First-principles data

CuAlO2(01-12) [R-3m]/SiGe(110) [F-43m] junction by r2SCAN+rVV10 -> interfacial work of separation 0.779 J m-2, minimum interfacial distance 1.78 angstrom, interface dipole Δ -0.549 eV
Co2MnAl(110) [Fm-3m]/NiSi(001) [Pnma] junction by r2SCAN+rVV10 -> interfacial work of separation 3.50 J m-2, minimum interfacial distance 2.17 angstrom, contact potential difference V_CPD 0.211 eV
Rb2S(110) [Fm-3m]/CoAl2O4(110) [Fd-3m] junction, coincidence cell 2 by r2SCAN+rVV10 -> interfacial work of separation 1.11 J m-2, minimum interfacial distance 2.26 angstrom, interface dipole Δ -2.38 eV
Cu2HgSiTe4(001) [I-42m]/Sb2Se3(100) [Pnma] junction by r2SCAN+rVV10 -> interfacial work of separation 0.30 J m-2, minimum interfacial distance 2.39 angstrom, interface dipole Δ 0.26 eV
AlInP2(112) [P-4m2] [zincblende (110)]/Ge(110) [Fd-3m] junction, coincidence cell 2 by r2SCAN+rVV10 -> interfacial work of separation 2.15 J m-2, minimum interfacial distance 2.36 angstrom, interface dipole Δ -0.215 eV
RuO2(100) [P42/mnm]/TiAl3(112) [I4/mmm] junction by r2SCAN+rVV10 -> interfacial work of separation 5.25 J m-2, minimum interfacial distance 1.77 angstrom, contact potential difference V_CPD 1.57 eV
Sn(100) [I41/amd]/PdCoO2(01-12) [R-3m] junction by r2SCAN+rVV10 -> interfacial work of separation 1.46 J m-2, minimum interfacial distance 2.25 angstrom, contact potential difference V_CPD -1.05 eV
CsAu(110) [Pm-3m]/AlWO4(20-1) [C2/m] junction by r2SCAN+rVV10 -> interfacial work of separation 0.55 J m-2, minimum interfacial distance 2.94 angstrom, interface dipole Δ -3.01 eV
TiN(001) on La2O3(0001) (A-type sesquioxide structure) by r2SCAN+rVV10 (remark: this method failed a lab check: a work of adhesion's change between two substrates) -> interfacial work of separation 0.91 J m-2, work of adhesion (limited to the metal's work of cohesion) 0.91 J m-2, contact angle 119 °
bilayer Nb2GeTe4 by r2SCAN+rVV10 (remark: this method failed a lab check: work of separation) -> work of adhesion 0.315 J m-2
SrO(100) [Fm-3m]/BaO2(001) [I4/mmm] junction by r2SCAN+rVV10 -> interfacial work of separation 1.16 J m-2, minimum interfacial distance 2.37 angstrom, interface dipole Δ -0.657 eV
ZrSiS(001) [P4/nmm]/KHgF3(100) [Pm-3m] junction by r2SCAN+rVV10 (remark: this method failed a lab check: work of separation) -> interfacial work of separation 1.58 J m-2
BaSiN2(010) [Cmce]/Ta2O5(100) [C2/c] junction by r2SCAN+rVV10 -> interfacial work of separation 0.657 J m-2, minimum interfacial distance 2.94 angstrom, interface dipole Δ -2.99 eV
Bi12GeO20(110) [I23]/RbGeI3(110) [Pm-3m] junction by r2SCAN+rVV10 -> interfacial work of separation 0.27 J m-2, minimum interfacial distance 2.78 angstrom, interface dipole Δ -0.68 eV
SrCN2(01-12) [R-3m]/SrZrO3(100) [Pm-3m] junction by r2SCAN+rVV10 -> interfacial work of separation 1.39 J m-2, minimum interfacial distance 2.29 angstrom, interface dipole Δ -0.120 eV
Mg2Ge(111) [Fm-3m]/HfSe2(0001) [P-3m1] junction by r2SCAN+rVV10 -> interfacial work of separation 0.70 J m-2, minimum interfacial distance 2.77 angstrom, interface dipole Δ -2.04 eV